First-principles data

Q: What does r2SCAN give for Li$_6$SnSi$_2$F$_{18}$ (P3)?
A: The volume of the conventional unit cell (Z = 1) is 275.6 Å³ and the volume per atom is 10.21 Å³.

Q: What does SevenNet-l3i5 (machine-learned potential) give for Ni$_3$Pd (Pmmn)?
A: The volume of the unit cell (8 atoms) is 96.58 Å³.

Task: estimate the r2SCAN result for BaWO$_2$F$_4$ (P2/c).
Answer: volume of the unit cell 999.7 Å³, number of atoms in the cell 64 and volume per atom 15.62 Å³

Task: estimate the PET-OMat-S (machine-learned potential) result for TaCoNiCu (Pmmm).
Answer: volume of the unit cell (Z = 1) 50.46 Å³

Task: estimate the r2SCAN result for TlIr(SO4)2 (P-3).
Answer: unit cell volume (Z = 1) 167.3 Å³ and volume per atom 13.94 Å³

Task: estimate the GFN1-xTB (tight binding) result for NbW3Se8 (Pmm2).
Answer: unit cell volume 221.7 Å³, number of atoms in the cell 12 and volume per atom 18.47 Å³

Task: estimate the PBEsol result for Sc3P (Pnma).
Answer: volume of the unit cell (16 atoms) 316.9 Å³

Task: estimate the HSE06 result for ZrTaPd10 (C2/m).
Answer: unit cell volume 369.5 Å³ and number of atoms in the cell 24

Task: estimate the HSE06 result for Al$_3$Ni$_2$ (Immm) (remark: doubtful: it relaxed to a cell whose proportions differ from the given one's by over 8%).
Answer: conventional cell volume (Z = 2) 132.4 Å³

Q: What does LDA give for Y$_2$NiAuC (P4/mmm)?
A: The unit-cell volume (5 atoms) is 85.83 Å³ and the volume per atom is 17.17 Å³.

Q: What does SCAN+rVV10 give for Ni$_2$Ga$_2$Si (P$\bar{3}$m1)?
A: The cell volume (5 atoms) is 63.65 Å³ and the volume per atom is 12.73 Å³.

Task: estimate the r2SCAN result for Rh$_3$Bi$_2$Se$_2$ (C2/m).
Answer: unit cell volume 593.9 Å³ and number of formula units Z 4

Q: What does r2SCAN give for VZnPt$_7$ (Imm2)?
A: The volume of the unit cell (Z = 2) is 266.7 Å³.

Q: What does MACE-MPA-0 (machine-learned potential) give for CsRbAgAsCl$_6$ (F$\bar{4}$3m)?
A: The unit cell volume is 1177 Å³, the number of atoms in the cell is 40 and the volume per atom is 29.41 Å³.

Q: What does r2SCAN give for Y2NiPt (Amm2)?
A: The volume of the conventional unit cell is 169.8 Å³ and the number of atoms in the cell is 8.

Task: estimate the r2SCAN result for Y2O2Se (P-3m1).
Answer: cell volume 86.55 Å³, number of formula units Z 1 and volume per atom 17.31 Å³